We ran DFT-PBEsol on trigonal barium titanate (BaTiO3) [P3m1] and found that its unit-cell volume (Z = 1) is 67.44 Å³.

We ran DFT-r2SCAN on tetragonal Zn2Rh2La [I4/mmm] and found that its unit-cell volume is 184.3 Å³ and its number of atoms in the cell is 10.

We ran DFT-r2SCAN on hexagonal rhodium (Rh) [P63/mmc] and found that its unit-cell volume (4 atoms) is 55.16 Å³ and its volume per atom is 13.79 Å³.

We ran vdW-DF3-opt2 on orthorhombic TiGeTe4 [Cmc21] and found that its unit-cell volume (Z = 4) is 665.3 Å³.

When zinc-blende tantalum carbide is calculated with RPBE, the unit-cell volume is 114.6 Å³ and the number of atoms in the cell is 8.

We ran DFT-r2SCAN on trigonal Mo2NbHfN4 [P-3m1] and found that its unit-cell volume is 168.9 Å³, its number of atoms in the cell is 16 and its volume per atom is 10.56 Å³.

We ran r²SCAN+rVV10 on CuCSO3F3 [R-3] and found that its unit-cell volume (hexagonal axes) is 652.3 Å³ and its number of formula units Z is 6.

We ran DFT (LDA) on Au2AgAl [R-3m] and found that its unit-cell volume (hexagonal axes) is 194.9 Å³ and its number of formula units Z is 3.

We ran PET-MAD-S 1.6 (machine-learned potential) on orthorhombic HgCd2MgTe4 [Amm2] and found that its unit-cell volume is 557.9 Å³ and its number of formula units Z is 2.

When Hf2TiW3C2 [P3m1] is calculated with PET-OMat-S (machine-learned potential), the unit-cell volume is 120.4 Å³ and the number of formula units Z is 1.

We ran r²SCAN+rVV10+SOC on Mo2Si2C [P63/mmc] and found that its unit-cell volume is 138.5 Å³ and its number of atoms in the cell is 10.

When C17Fe5NiO16 [P-1] is calculated with r²SCAN+rVV10 (remark: doubtful: the cell isn't fully relaxed), the unit-cell volume is 1098 Å³ and the number of formula units Z is 2.

When monoclinic rhodium(III) bromide (RhBr3) [C2/m] is calculated with r²SCAN+rVV10, the unit-cell volume (16 atoms) is 413.6 Å³.

When rock-salt TiN [Fm-3m] is calculated with DFT-PBE, the unit-cell volume is 76.92 Å³ and the number of atoms in the cell is 8.

We ran DFT-HSE06 on monoclinic Cu3ZnMg2Sr2Si4 [Cm] and found that its unit-cell volume (Z = 2) is 453.0 Å³.

We ran DFT-PBEsol on cubic Ni7Rh [Fm-3m] and found that its unit-cell volume (32 atoms) is 348.5 Å³ and its volume per atom is 10.89 Å³.

We ran DFT-PBEsol on Ga4AlAs3N2 [C2] and found that its unit-cell volume is 341.9 Å³ and its number of formula units Z is 2.

When monoclinic Al3Ga2NP4 [Cm] is calculated with GFN1-xTB (tight binding), the unit-cell volume is 394.4 Å³, the number of atoms in the cell is 20 and the volume per atom is 19.72 Å³.

When orthorhombic PtNi2Rb2S4 [Fmmm] is calculated with DFT-r2SCAN, the unit-cell volume (Z = 4) is 835.6 Å³ and the volume per atom is 23.21 Å³.

We ran MACE-MPA-0 (machine-learned potential) on fcc palladium and found that its unit-cell volume (4 atoms) is 62.08 Å³.

We ran DFT-r2SCAN on kappa-Ga2O3 [Pna21] and found that its unit-cell volume (40 atoms) is 406.1 Å³.

When diamond-cubic germanium [Fd-3m] is calculated with PET-OMAD-S (machine-learned potential), the unit-cell volume is 182.4 Å³, the number of atoms in the cell is 8 and the volume per atom is 22.80 Å³.

When LiAl3 [I4/mmm] is calculated with DFT-r2SCAN, the unit-cell volume (8 atoms) is 128.5 Å³ and the volume per atom is 16.06 Å³.

When hexagonal InMo4GeC2 [P-6m2] is calculated with r²SCAN+SOC, the unit-cell volume is 111.8 Å³ and the number of atoms in the cell is 8.